Computed values

Sc2RuAl (Fm-3m)
functional: PBEsol+DMFT
electronic specific heat coefficient: 5.612 mJ/(mol K²)

Mg2Pd3Zn2 (Cmmm)
functional: r2SCAN
E_hull: 82 meV per atom
cohesive energy (E_coh): 3.20 eV atom⁻¹
N(EF): 0.28 per eV per atom
bare electronic specific heat coefficient γ: 4.69 mJ/(mol K²)
crystal density: 7.63 g/cm3

TiSeTe (P2_1/m)
functional: PBEsol+DMFT
electronic specific heat coefficient: 2.697 mJ/(mol K²)

AgTaO3 (R-3c)
functional: PBEsol
orientation-averaged linear thermal expansion coefficient αL(300 K): 8.294 ×10⁻⁶ K⁻¹
Grüneisen parameter at 300 K: 1.728
heat capacity Cp at 300 K: 104.50 J/(mol K)
third-law entropy at 298.15 K: 137.55 J/(mol K)

AlIrCo4 (F-43m)
functional: PBEsol+DMFT
electronic specific heat coefficient: 109.98 mJ/(mol K²)

PdGeO4 (P2/m)
functional: r2SCAN, quasi-harmonic to first order, at constant pressure, with the electrons' part, if any
constant-pressure heat capacity Cp at 300 K computed with the r2SCAN functional: 106.2 J/(mol K)

MgLaNiAl (Cmc21), (110) surface, 4.0 Å film
functional: PBEsol+DMFT
electronic specific heat coefficient: 12.244 mJ/(mol K²)

Mn2CoInC (P4/mmm)
functional: r2SCAN
E_hull: 109 meV per atom
cohesive energy (E_coh): 4.27 eV atom⁻¹
N(EF): 0.37 per eV per atom
bare electronic specific heat coefficient γ: 4.35 mJ/(mol K²)
crystal density: 7.70 g/cm3

Hf2MoIn (P4/mmm)
functional: PBEsol+DMFT at 600 K with a fixed double counting
relative DMFT spectral weight of the magnetic ions at the poorer gap edge (taken as 0 for no gap or a gap set by a wide band): 0.00 %
electronic heat capacity coefficient by DMFT: 5.56 mJ/(mol K²)

TaFe2B (Cmcm)
functional: PBEsol+DMFT
electronic specific heat coefficient: 32.920 mJ/(mol K²)

Li6Zr2O7 (C2/c)
functional: r2SCAN
constant-volume heat capacity (Cv, 50 K): 24 J/(mol K)
constant-volume heat capacity (Cv, 100 K): 92 J/(mol K)
constant-volume heat capacity (Cv, 200 K): 219 J/(mol K)
constant-volume heat capacity (Cv, 298 K): 284 J/(mol K)
constant-volume heat capacity (Cv, 600 K): 346 J/(mol K)
constant-volume heat capacity (Cv, 1000 K): 364 J/(mol K)

Y2MnCu3Ga4 (P-4m2)
functional: r2SCAN
E_hull: 25 meV per atom
cohesive energy (E_coh): 3.92 eV atom⁻¹
N(EF): 0.43 per eV per atom
bare electronic specific heat coefficient γ: 10.2 mJ/(mol K²)
crystal density: 6.78 g/cm3

Mn3FeB4 (Pc)
functional: PBEsol+DMFT
electronic specific heat coefficient: 90.16 mJ/(mol K²)

HfNb3C2N2 (Cm)
functional: PBEsol+DMFT
electronic specific heat coefficient: 7.856 mJ/(mol K²)

Hf2TaSe6 (C2/m)
functional: r2SCAN+rVV10
E_hull: 45 meV per atom
cohesive energy (E_coh): 5.51 eV atom⁻¹
N(EF): 0.29 per eV per atom
bare electronic specific heat coefficient γ: 6.21 mJ/(mol K²)
crystal density: 7.60 g/cm3
formation energy per atom including spin-orbit coupling: -1.297 eV atom⁻¹

Sc4FeCo3 (I4/mmm)
functional: r2SCAN
E_hull: 78 meV per atom
cohesive energy (E_coh): 4.55 eV atom⁻¹
N(EF): 0.33 per eV per atom
bare electronic specific heat coefficient γ: 6.32 mJ/(mol K²)
crystal density: 5.43 g/cm3

VOs (Pm-3m)
functional: PBEsol+DMFT
electronic specific heat coefficient: 8.546 mJ/(mol K²)

Li4Tl3Pb (I4/mmm)
functional: r2SCAN
E_hull: 3 meV per atom
cohesive energy (E_coh): 2.19 eV atom⁻¹
N(EF): 0.30 per eV per atom
bare electronic specific heat coefficient γ: 5.68 mJ/(mol K²)
crystal density: 8.37 g/cm3
formation energy per atom including spin-orbit coupling: -0.305 eV atom⁻¹

CoPt2Ni3 (Pmmm), external pressure of 4 GPa
functional: PBEsol+DMFT
electronic specific heat coefficient: 76.62 mJ/(mol K²)

La2Pd2Ga (Immm)
functional: r2SCAN
E_hull: 25 meV per atom
cohesive energy (E_coh): 4.63 eV atom⁻¹
N(EF): 0.67 per eV per atom
bare electronic specific heat coefficient γ: 7.85 mJ/(mol K²)
crystal density: 8.11 g/cm3

La3Mg4Si4 (Immm)
functional: r2SCAN
E_hull: 41 meV per atom
cohesive energy (E_coh): 3.92 eV atom⁻¹
N(EF): 0.47 per eV per atom
bare electronic specific heat coefficient γ: 12.1 mJ/(mol K²)
crystal density: 4.01 g/cm3

RbZrS2F (P2_1/m)
functional: r2SCAN+rVV10
phonon contribution to the entropy (T = 50 K): 21.5 J/(mol K)
phonon contribution to the entropy (T = 100 K): 58.5 J/(mol K)
phonon contribution to the entropy (T = 200 K): 120.0 J/(mol K)
phonon contribution to the entropy (T = 298 K): 163.0 J/(mol K)
phonon contribution to the entropy (T = 600 K): 246.0 J/(mol K)
phonon contribution to the entropy (T = 1000 K): 308.5 J/(mol K)

SrNi3Sb3 (R-3c), element: Sr
functional: a learned potential, harmonic, on a structure that the potential relaxed and DFT didn't
upper-to-lower edge frequency ratio of the lowest phonon band gap (machine-learning potential, 1 if no gap): 1.19
vibrational zero-point energy calculated with a machine learning force field: 25.3 meV per atom
vibrational entropy at 298 K from a machine-learning potential: 277.2 J/(mol K)
MLIP-predicted mean strontium phonon frequency: 101 cm-1
1D u_rms (Sr, 298 K, ML potential): 0.121 angstrom

KCuCrSe2S (P2_1/m)
functional: r2SCAN
E_hull: 18 meV per atom
cohesive energy (E_coh): 3.58 eV atom⁻¹
N(EF): 0.28 per eV per atom
bare electronic specific heat coefficient γ: 3.90 mJ/(mol K²)
crystal density: 4.34 g/cm3

Dy2Co3Ge5 (C2/c)
functional: r2SCAN
E_hull: 0.0 meV per atom
N(EF): 0.44 per eV per atom
bare electronic specific heat coefficient γ: 10.5 mJ/(mol K²)
crystal density: 8.98 g/cm3
total moment (4f moments not included): 1.01 μB per formula unit

HfS3 (P2_1/m)
functional: r2SCAN+rVV10
phonon contribution to the entropy (T = 50 K): 9.6 J/(mol K)
phonon contribution to the entropy (T = 100 K): 32.8 J/(mol K)
phonon contribution to the entropy (T = 200 K): 77.2 J/(mol K)
phonon contribution to the entropy (T = 298 K): 110.8 J/(mol K)
phonon contribution to the entropy (T = 600 K): 176.0 J/(mol K)
phonon contribution to the entropy (T = 1000 K): 226.0 J/(mol K)

Na3U3SnS8 (R-3m)
functional: r2SCAN
E_hull: 51 meV per atom
cohesive energy (E_coh): 4.66 eV atom⁻¹
N(EF): 0.26 per eV per atom
bare electronic specific heat coefficient γ: 9.2 mJ/(mol K²)
crystal density: 5.13 g/cm3
formation energy per atom including spin-orbit coupling: -1.552 eV atom⁻¹

Ta5NbC4 (P4/m), at 3 GPa
functional: PBEsol+DMFT
electronic specific heat coefficient: 10.78 mJ/(mol K²)

LaPdPtGe2 (I-4m2), lattice fixed to that of CaPdPtGe2
functional: PBEsol+DMFT
electronic specific heat coefficient: 6.760 mJ/(mol K²)

In2SnTe2 (C2/m)
functional: r2SCAN+rVV10
E_hull: 167 meV per atom
cohesive energy (E_coh): 2.94 eV atom⁻¹
N(EF): 0.019 per eV per atom
bare electronic specific heat coefficient γ: 0.20 mJ/(mol K²)
crystal density: 6.09 g/cm3
formation energy per atom including spin-orbit coupling: -0.175 eV atom⁻¹

Ca8PdGa2 (C2/m)
functional: r2SCAN
E_hull: 44 meV per atom
cohesive energy (E_coh): 2.75 eV atom⁻¹
N(EF): 0.72 per eV per atom
bare electronic specific heat coefficient γ: 18.7 mJ/(mol K²)
crystal density: 2.83 g/cm3

CrB-type SrGe
functional: r2SCAN
E_hull: 0.0 meV per atom
cohesive energy (E_coh): 3.56 eV atom⁻¹
N(EF): 0.26 per eV per atom
bare electronic specific heat coefficient γ: 1.24 mJ/(mol K²)
crystal density: 4.62 g/cm3